First-principles data

formula & space group & system & method & gap of the paramagnet in DMFT's optics [eV] & reflectance at 633 nm by DMFT [%] & absorption coefficient at 633 nm by DMFT [per μm] & photon energy at which an insulator's absorption reaches 5 per μm by DMFT [eV] & solar absorptance of a 200 nm film by DMFT [%] \\
\hline
O3-nickel dioxide & - & double counting: following, bands: r2scan, kelvin: 600, wavelength: 633 & r²SCAN+DMFT at 600 K with no U on the anions & 1.4 & 44 & 27.9 & 1.6 & 60 \\
FeTeO3 & Pnma & double counting: following, bands: pbesol, kelvin: 600, wavelength: 633 & PBEsol+DMFT at 600 K with no U on the anions & 2.1 & 18 & 0.0 & 3.0 & 13 \\